kesterite copper zinc tin selenide (I4̄, no. 82), Pr-on-Cu substitution, 2a (0, 0, 0), allowed μi giving the lowest defect ΔHf by r²SCAN with HSE06 band edges (remark: further charges may be stable) → formation energy in the +2 charge state with the Fermi level at the valence band maximum 1.61 eV, formation energy in the +1 charge state with the Fermi level at the valence band maximum 2.37 eV, formation energy in the 0 charge state with the Fermi level at the valence band maximum 3.15 eV
TlReO2F4 (P-421m) by r²SCAN+rVV10 → mass per unit volume 5.96 g cm⁻³
orthorhombic Ca₃SiO (Pnma, no. 62), O monovacancy by DD-RSH-CAM (remark: further charges may be stable) → (0/1+) charge transition level above the VBM 0.04 eV, donor ionization energy (0/1+) 0.50 eV
R-3m B13C2(0001) on P63/mmc Ru(0001), fit 2 by r²SCAN+rVV10 → ideal work of separation (W_sep) 5.52 J/m², shortest distance across the interface 2.12 Å, work function of the film minus that of the substrate -0.348 eV
orthorhombic ordered In₀.₇₅Al₀.₂₅As₀.₅Sb₀.₅ (Pmm2, no. 25), uniaxial strain ε = +2% along [010] by GW (G0W0 from r²SCAN) → computed band gap 0.41 eV
orthorhombic Cs₂MgCrS₄ (Fddd, no. 70) by r²SCAN+rVV10 → size of the Mg NMR quadrupolar coupling CQ 6.65 MHz, highest-frequency Mg NQR line 1.98 MHz, electric field gradient Vzz at Cr -0.75 ×10²¹ V/m², chromium electric field gradient (EFG) asymmetry parameter 0.81, size of the Cr NMR quadrupolar coupling CQ 2.72 MHz, highest-frequency Cr NQR line 1.50 MHz
Ca2OClF (C2/m) by r²SCAN → computed band gap 4.49 eV
monoclinic K₃TaI₂Cl₆ (C2/m, no. 12) by r²SCAN+rVV10 → electric field gradient Vzz at Ta -7.89 ×10²¹ V/m², tantalum electric field gradient (EFG) asymmetry parameter 0.43, size of the Ta NMR quadrupolar coupling CQ 605 MHz, highest-frequency Ta NQR line 127 MHz, electric field gradient Vzz at I 9.25 ×10²¹ V/m², iodine electric field gradient (EFG) asymmetry parameter 0.03
orthorhombic ZrRh₃In₂ (Cmmm, no. 65) by r²SCAN → R(450 nm) 44 %, R(550 nm) 44 %, R(633 nm) 46 %, R(650 nm) 46 %
LuB3C (P4/mbm) by r²SCAN → ΔHf -0.33 eV atom⁻¹
cubic tribarium silicate (P4̄3m, no. 215), Al-on-Si substitution, 1/4 substitution by OFR2 → total spin moment ms of the cell 1 μB, largest atomic spin magnetic moment 0.180 μB
non-crystalline W₅₀Ir₁₀B₄₀ by r²SCAN (remark: a learned potential made the glass) → harmonic specific heat at 100 K 0.0980 kJ/(kg K), harmonic specific heat at 150 K 0.127 kJ/(kg K), harmonic specific heat at 200 K 0.148 kJ/(kg K), harmonic specific heat at 250 K 0.163 kJ/(kg K), harmonic specific heat at 300 K 0.174 kJ/(kg K), harmonic specific heat at 400 K 0.189 kJ/(kg K)
tetragonal Rb₂Ca₂BiP (P4mm, no. 99) by r²SCAN+rVV10 → computed minimum direct band gap with spin-orbit coupling 1.14 eV
K3Li2HgF9 (P-3m1) by r²SCAN → max. atomic-sphere spin moment ms 0.54 μB
rhombohedral Ga₂AlBP₄ (R3m, no. 160) by AK13 (remark: doubtful) → mean clamped-ion dielectric constant 8.192, static refractive index n(0) averaged over directions 2.862
CdSnZn2Te4 (I-4), +1.5% uniaxial strain along [001] by r²SCAN → ΔE vs. the undeformed cell 0.414 meV per atom, uniaxial stress (+ tensile, − compressive) 0.267 GPa
MnCoFe6Pd2Ni2 (Pm), 2 + 2 superlattice by GGA-PBEsol (remark: doubtful) → average bond length from Mn to its 12 closest atoms 2.529 Å, average bond length from Co to its 12 closest atoms 2.525 Å
orthorhombic stannous oxide (Pca2₁, no. 29), mobile holes (h⁺) by r²SCAN+SOC → Seebeck coefficient S at T = 300 K and doping concentration 1e+18 cm⁻³ 542 uV/K, Seebeck coefficient S at T = 300 K and doping concentration 1e+19 cm⁻³ 346 uV/K, Seebeck coefficient S at T = 300 K and doping concentration 1e+20 cm⁻³ 164 uV/K, Seebeck coefficient S at T = 300 K and doping concentration 1e+21 cm⁻³ 42 uV/K
hexagonal CaAl₂ (P6₃/mmc, no. 194) by r²SCAN → Bader partial charge averaged over Ca sites 1.29 e, Bader partial charge averaged over Al sites -0.64 e
TlCuPuSe3 (Cmcm) by r²SCAN+rVV10 → Cu local moment -0.12 μB, Pu local moment 4.28 μB
Sn2SeS (P21/m) by r²SCAN+rVV10 shifted to the HSE06 gap → 589 nm refractive index along an indicatrix axis inclined at 11° to a 4.47, index of refraction at 589 nm for light polarized 11° from the c-axis 5.06, refractive index along the b axis at 589 nm 5.11
rhombohedral PtNi₃ (112̄0) (R3̄m, no. 166), 5.2 Å thick by GGA-PBEsol → total magnetic moment per atom 0.62 μB per atom
tetragonal Ba₂AgCd₄Al₃ (P4̄m2, no. 115) by HSE → DOS near EF (about ±0.2 eV) 0.393 states/eV per atom
tetragonal ScHfNi₂Sb₂ (I4̄2d, no. 122) by r²SCAN → Hf–Ni nearest-neighbor distance 2.60 Å, Ni–Sb nearest-neighbor distance 2.62 Å, Sc–Ni nearest-neighbor distance 2.66 Å